B₂NSb (space group No. 187) by rev-vdW-DF2 -> unit cell volume 62.26 Å³, number of atoms in the cell 4
CuBeGaSe3 (space group Cm) by DFT (r2SCAN) -> unit cell volume (Z = 2) 242.2 Å³
MgPt₆Al₈ (space group No. 148) by DFT (r2SCAN) -> unit cell volume (hexagonal axes) 727.2 Å³, number of atoms in the cell 45, volume per atom 16.16 Å³
VWPt₆ (space group No. 187) by PET-OMat-S (machine-learned potential) -> unit cell volume 122.3 Å³, number of atoms in the cell 8
In2ZrCl6 (space group Fm-3m) by r²SCAN+rVV10 -> unit cell volume (Z = 4) 976.0 Å³
ThCr2Si2-type LaNi₂As₂ by DFT-PBE -> unit cell volume (10 atoms) 177.6 Å³
SrNi2Ga2 (space group P4/nmm) by HISS -> unit cell volume (10 atoms) 175.7 Å³
GeIrS₂ (space group No. 14) by r²SCANh -> unit cell volume (Z = 8) 575.4 Å³, volume per atom 17.98 Å³
Ge5Se6 (space group C2/m) by MACE-MPA-0 (machine-learned potential) -> unit cell volume (22 atoms) 526.9 Å³
KLiTe (space group No. 129) by DFT-PBEsol -> unit cell volume 174.7 Å³, number of atoms in the cell 6
diamond-cubic Ge (space group No. 227) by DFT-PBEsol -> unit cell volume (8 atoms) 182.8 Å³
W₂Mo (space group No. 139) by DFT (r2SCAN) -> unit cell volume (6 atoms) 94.84 Å³
Zn₆S₅Se (space group No. 156) by PET-MAD-S 1.6 (machine-learned potential) -> unit cell volume 241.2 Å³, number of atoms in the cell 12, volume per atom 20.10 Å³
Ga₂AlP₃ (space group No. 156) by MACE-MPA-0 (machine-learned potential) -> unit cell volume 250.0 Å³, number of formula units Z 2
SnSiO4 (space group P-6m2) by r²SCAN+D3(BJ) -> unit cell volume 265.7 Å³, number of atoms in the cell 12, volume per atom 22.14 Å³
TaNb₃Mo₃Pt (space group No. 47) by r²SCAN+D3(BJ)-ATM -> unit cell volume (8 atoms) 132.3 Å³, volume per atom 16.54 Å³